Computed values

- Lu₂Ni₃B₆ (space group Cmmm): PET-OMat, quasi-harmonic to first order, at constant pressure, on a structure that the potential relaxed and DFT didn't molar heat capacity Cp at 300 K using a machine-learning force field 205 J/(mol K)
- ZrOs₂ (space group P6₃/mmc): PET-OMAD-S (machine-learned potential) lowest zone-centre optic mode frequency (negative when imaginary) 55.42 cm^-1, coefficient of linear expansion at 300 K averaged over the three principal axes 6.083 ppm/K, Gruneisen gamma at 300 K 1.982, Cp at 300 K 72.66 J/(mol K), entropy at 298.15 K 112.20 J/(mol K)